Computed values

Cs2LiInCl6 (R-3m, no. 166) was studied in r2SCAN+rVV10, where its 298 K rms displacement ⟨u_c²⟩^(1/2) of chlorine atoms equals 0.147 Å and its root mean square atomic displacement (Cl, ⊥ c, 298 K) equals 0.146 Å. Ba3PtS2 (Immm, no. 71) was studied in r2SCAN+rVV10, where its root-mean-square displacement of barium atoms along a at 298 K equals 0.105 Å, its rms displacement of Ba along the b axis at 298 K equals 0.105 Å, its 298 K rms displacement ⟨u_c²⟩^(1/2) of barium atoms equals 0.105 Å, its root-mean-square displacement of platinum atoms along a at 298 K equals 0.122 Å, its rms displacement of Pt along the b axis at 298 K equals 0.122 Å and its 298 K rms displacement ⟨u_c²⟩^(1/2) of platinum atoms equals 0.115 Å. Na2SiO3 (Cmc21) was studied in r²SCAN, where its root-mean-square displacement of oxygen atoms along a at 298 K equals 0.102 Å, its rms displacement of O along the b axis at 298 K equals 0.100 Å and its 298 K rms displacement ⟨u_c²⟩^(1/2) of oxygen atoms equals 0.093 Å. Hf2TiPt4Sb4 (I-42m, no. 121) was studied in r²SCAN, where its 298 K rms displacement ⟨u_c²⟩^(1/2) of antimony atoms equals 0.071 Å and its root mean square atomic displacement (Sb, ⊥ c, 298 K) equals 0.071 Å. Ni2ScSbO6 (R3, no. 146) was studied in r2SCAN+U, where its 298 K rms displacement ⟨u_c²⟩^(1/2) of nickel atoms equals 0.066 Å, its root mean square atomic displacement (Ni, ⊥ c, 298 K) equals 0.063 Å, its 298 K rms displacement ⟨u_c²⟩^(1/2) of scandium atoms equals 0.063 Å, its root mean square atomic displacement (Sc, ⊥ c, 298 K) equals 0.062 Å, its 298 K rms displacement ⟨u_c²⟩^(1/2) of antimony atoms equals 0.052 Å and its root mean square atomic displacement (Sb, ⊥ c, 298 K) equals 0.051 Å. zinc tin antimonide (I-42d, no. 122) was studied in r2SCAN+rVV10, where its 298 K rms displacement ⟨u_c²⟩^(1/2) of zinc atoms equals 0.125 Å, its root mean square atomic displacement (Zn, ⊥ c, 298 K) equals 0.127 Å, its 298 K rms displacement ⟨u_c²⟩^(1/2) of tin atoms equals 0.111 Å, its root mean square atomic displacement (Sn, ⊥ c, 298 K) equals 0.112 Å, its 298 K rms displacement ⟨u_c²⟩^(1/2) of antimony atoms equals 0.110 Å and its root mean square atomic displacement (Sb, ⊥ c, 298 K) equals 0.110 Å. Within r2SCAN+rVV10, 1T-Gd2CCl2 (P-3m1) is found to have a 298 K rms displacement ⟨u_c²⟩^(1/2) of gadolinium atoms of 0.088 Å, a 298 K rms displacement ⟨u_c²⟩^(1/2) of carbon atoms of 0.098 Å, a root mean square atomic displacement (C, ⊥ c, 298 K) of 0.096 Å, a 298 K rms displacement ⟨u_c²⟩^(1/2) of chlorine atoms of 0.096 Å and a root mean square atomic displacement (Cl, ⊥ c, 298 K) of 0.106 Å. niobium monosulfide (P-6m2, no. 187) was studied in r²SCAN, where its 298 K rms displacement ⟨u_c²⟩^(1/2) of niobium atoms equals 0.055 Å, its root mean square atomic displacement (Nb, ⊥ c, 298 K) equals 0.061 Å, its 298 K rms displacement ⟨u_c²⟩^(1/2) of sulfur atoms equals 0.062 Å and its root mean square atomic displacement (S, ⊥ c, 298 K) equals 0.062 Å. KCuHfSe2S (Cmcm, no. 63) was studied in r²SCAN, where its root-mean-square displacement of sulfur atoms along a at 298 K equals 0.092 Å, its rms displacement of S along the b axis at 298 K equals 0.106 Å and its 298 K rms displacement ⟨u_c²⟩^(1/2) of sulfur atoms equals 0.078 Å. Within r2SCAN+rVV10, Ba2ZnSb2 (Ibam, no. 72) is found to have a root-mean-square displacement of barium atoms along a at 298 K of 0.116 Å, an rms displacement of Ba along the b axis at 298 K of 0.113 Å, a 298 K rms displacement ⟨u_c²⟩^(1/2) of barium atoms of 0.116 Å, a root-mean-square displacement of zinc atoms along a at 298 K of 0.115 Å, an rms displacement of Zn along the b axis at 298 K of 0.118 Å and a 298 K rms displacement ⟨u_c²⟩^(1/2) of zinc atoms of 0.112 Å. Within r2SCAN+rVV10, AgZn2GaTe4 (I-42m, no. 121) is found to have a 298 K rms displacement ⟨u_c²⟩^(1/2) of silver atoms of 0.153 Å, a root mean square atomic displacement (Ag, ⊥ c, 298 K) of 0.151 Å, a 298 K rms displacement ⟨u_c²⟩^(1/2) of zinc atoms of 0.131 Å, a root mean square atomic displacement (Zn, ⊥ c, 298 K) of 0.130 Å, a 298 K rms displacement ⟨u_c²⟩^(1/2) of gallium atoms of 0.109 Å and a root mean square atomic displacement (Ga, ⊥ c, 298 K) of 0.116 Å. Within r²SCAN, NdTeF (P4/nmm) is found to have a 298 K rms displacement ⟨u_c²⟩^(1/2) of neodymium atoms of 0.091 Å, a root mean square atomic displacement (Nd, ⊥ c, 298 K) of 0.078 Å, a 298 K rms displacement ⟨u_c²⟩^(1/2) of tellurium atoms of 0.093 Å, a root mean square atomic displacement (Te, ⊥ c, 298 K) of 0.080 Å, a 298 K rms displacement ⟨u_c²⟩^(1/2) of fluorine atoms of 0.095 Å and a root mean square atomic displacement (F, ⊥ c, 298 K) of 0.113 Å. Within r²SCAN, La2Si3O9 (P6_3/m, no. 176) is found to have a 298 K rms displacement ⟨u_c²⟩^(1/2) of lanthanum atoms of 0.085 Å, a root mean square atomic displacement (La, ⊥ c, 298 K) of 0.091 Å, a 298 K rms displacement ⟨u_c²⟩^(1/2) of silicon atoms of 0.078 Å, a root mean square atomic displacement (Si, ⊥ c, 298 K) of 0.076 Å, a 298 K rms displacement ⟨u_c²⟩^(1/2) of oxygen atoms of 0.112 Å and a root mean square atomic displacement (O, ⊥ c, 298 K) of 0.100 Å. Within r²SCAN, wurtzite beryllium telluride is found to have a 298 K rms displacement ⟨u_c²⟩^(1/2) of beryllium atoms of 0.098 Å, a root mean square atomic displacement (Be, ⊥ c, 298 K) of 0.099 Å, a 298 K rms displacement ⟨u_c²⟩^(1/2) of tellurium atoms of 0.079 Å and a root mean square atomic displacement (Te, ⊥ c, 298 K) of 0.083 Å. Within r²SCAN, ScFe6Sn6 (P6/mmm) is found to have a 298 K rms displacement ⟨u_c²⟩^(1/2) of scandium atoms of 0.113 Å, a root mean square atomic displacement (Sc, ⊥ c, 298 K) of 0.088 Å, a 298 K rms displacement ⟨u_c²⟩^(1/2) of iron atoms of 0.069 Å, a root mean square atomic displacement (Fe, ⊥ c, 298 K) of 0.078 Å, a 298 K rms displacement ⟨u_c²⟩^(1/2) of tin atoms of 0.072 Å and a root mean square atomic displacement (Sn, ⊥ c, 298 K) of 0.077 Å. Within r²SCAN, Ba3Al(BO3)3 (R-3, no. 148) is found to have a 298 K rms displacement ⟨u_c²⟩^(1/2) of oxygen atoms of 0.081 Å and a root mean square atomic displacement (O, ⊥ c, 298 K) of 0.088 Å. SrCu(OH)4·H2O (P2/c, no. 13) was studied in r²SCAN, where its root-mean-square displacement of strontium atoms along a at 298 K equals 0.120 Å, its rms displacement of Sr along the b axis at 298 K equals 0.098 Å, its 298 K rms displacement ⟨u_c²⟩^(1/2) of strontium atoms equals 0.098 Å, its root-mean-square displacement of copper atoms along a at 298 K equals 0.104 Å, its rms displacement of Cu along the b axis at 298 K equals 0.092 Å and its 298 K rms displacement ⟨u_c²⟩^(1/2) of copper atoms equals 0.112 Å. Within r²SCAN, beta-C2S (P2_1/c, no. 14) is found to have a root-mean-square displacement of calcium atoms along a at 298 K of 0.087 Å, an rms displacement of Ca along the b axis at 298 K of 0.075 Å, a 298 K rms displacement ⟨u_c²⟩^(1/2) of calcium atoms of 0.087 Å, a root-mean-square displacement of silicon atoms along a at 298 K of 0.066 Å, an rms displacement of Si along the b axis at 298 K of 0.062 Å and a 298 K rms displacement ⟨u_c²⟩^(1/2) of silicon atoms of 0.069 Å. Within r²SCAN, hexagonal gadox is found to have a 298 K rms displacement ⟨u_c²⟩^(1/2) of gadolinium atoms of 0.065 Å, a root mean square atomic displacement (Gd, ⊥ c, 298 K) of 0.062 Å, a 298 K rms displacement ⟨u_c²⟩^(1/2) of oxygen atoms of 0.075 Å, a root mean square atomic displacement (O, ⊥ c, 298 K) of 0.075 Å, a 298 K rms displacement ⟨u_c²⟩^(1/2) of sulfur atoms of 0.071 Å and a root mean square atomic displacement (S, ⊥ c, 298 K) of 0.076 Å. Ba2SrGa2As4 (C2/m, no. 12) was studied in r2SCAN+rVV10, where its root-mean-square displacement of barium atoms along a at 298 K equals 0.111 Å, its rms displacement of Ba along the b axis at 298 K equals 0.110 Å, its 298 K rms displacement ⟨u_c²⟩^(1/2) of barium atoms equals 0.116 Å, its root-mean-square displacement of strontium atoms along a at 298 K equals 0.101 Å, its rms displacement of Sr along the b axis at 298 K equals 0.095 Å and its 298 K rms displacement ⟨u_c²⟩^(1/2) of strontium atoms equals 0.101 Å. scandium digermanide (Cmcm, no. 63) was studied in r²SCAN, where its root-mean-square displacement of scandium atoms along a at 298 K equals 0.073 Å, its rms displacement of Sc along the b axis at 298 K equals 0.078 Å, its 298 K rms displacement ⟨u_c²⟩^(1/2) of scandium atoms equals 0.076 Å, its root-mean-square displacement of germanium atoms along a at 298 K equals 0.081 Å, its rms displacement of Ge along the b axis at 298 K equals 0.100 Å and its 298 K rms displacement ⟨u_c²⟩^(1/2) of germanium atoms equals 0.078 Å. Within r²SCAN, ZnTi(BO3)2 (P2_1/c, no. 14) is found to have a root-mean-square displacement of boron atoms along a at 298 K of 0.067 Å, an rms displacement of B along the b axis at 298 K of 0.075 Å, a 298 K rms displacement ⟨u_c²⟩^(1/2) of boron atoms of 0.067 Å, a root-mean-square displacement of oxygen atoms along a at 298 K of 0.072 Å, an rms displacement of O along the b axis at 298 K of 0.082 Å and a 298 K rms displacement ⟨u_c²⟩^(1/2) of oxygen atoms of 0.072 Å. CoRu (Pmma, no. 51) was studied in r²SCAN, where its root-mean-square displacement of cobalt atoms along a at 298 K equals 0.063 Å, its rms displacement of Co along the b axis at 298 K equals 0.068 Å, its 298 K rms displacement ⟨u_c²⟩^(1/2) of cobalt atoms equals 0.060 Å, its root-mean-square displacement of ruthenium atoms along a at 298 K equals 0.057 Å, its rms displacement of Ru along the b axis at 298 K equals 0.054 Å and its 298 K rms displacement ⟨u_c²⟩^(1/2) of ruthenium atoms equals 0.057 Å. Within r2SCAN+rVV10, ScI3 (R-3) is found to have a 298 K rms displacement ⟨u_c²⟩^(1/2) of scandium atoms of 0.144 Å, a root mean square atomic displacement (Sc, ⊥ c, 298 K) of 0.126 Å, a 298 K rms displacement ⟨u_c²⟩^(1/2) of iodine atoms of 0.148 Å and a root mean square atomic displacement (I, ⊥ c, 298 K) of 0.143 Å.